Calculated properties

CeAuSb2 (P4/nmm) | r2SCAN+rVV10 | energy above hull (E_hull): 8 meV per atom | cohesion energy: 4.25 eV atom⁻¹ | D(EF): 0.47 per eV per atom | Sommerfeld parameter γ from the bare DOS at EF: 4.48 mJ/(mol K²) | ρ_calc: 9.61 g cm⁻³ | DFT+SOC formation energy: -0.807 eV atom⁻¹ [experiment: Sommerfeld coefficient = 100 mJ/(mol K²) (approximate, electronic C/T extrapolated to 0 K in the antiferromagnetic state, zero field)]